Simulation summary

With r²SCAN, we obtain for InLaPdPt (P-3m1) a spectral extent of optical hyperbolicity of 0.00 eV and a mean imaginary dielectric constant ε₂ due to interband transitions at wavelengths of 800 to 2500 nm of 34.
With r²SCAN, we obtain for CaCuLa2 (P4/mmm) a spectral extent of optical hyperbolicity of 0.00 eV and a mean imaginary dielectric constant ε₂ due to interband transitions at wavelengths of 800 to 2500 nm of 35.
With r²SCAN, we obtain for Ca2InZn2 (Immm) a spectral extent of optical hyperbolicity of 0.00 eV and a mean imaginary dielectric constant ε₂ due to interband transitions at wavelengths of 800 to 2500 nm of 34.
Calculations on LaMgZn10 (Pmmm) with r²SCAN yield a spectral extent of optical hyperbolicity of 0.00 eV and a mean imaginary dielectric constant ε₂ due to interband transitions at wavelengths of 800 to 2500 nm of 46.